r2SCAN run on La2RuRhB2N2 (P-4m2) (remark: metallic, and in good metals electrons carry most of the heat) finished: bulk over shear modulus = 2.61, longitudinal sound speed = 5.81 km/s, transverse sound speed = 2.93 km/s, mean sound speed = 3.28 km/s, Debye temperature = 405 K, minimum lattice thermal conductivity = 1.1 W/(m K)
r2SCAN run on ThRh2Si2 (I4/mmm) (remark: metallic, and in good metals electrons carry most of the heat) finished: bulk over shear modulus = 1.83, longitudinal sound speed = 5.64 km/s, transverse sound speed = 3.17 km/s, mean sound speed = 3.53 km/s, Debye temperature = 408 K, minimum lattice thermal conductivity = 1.0 W/(m K)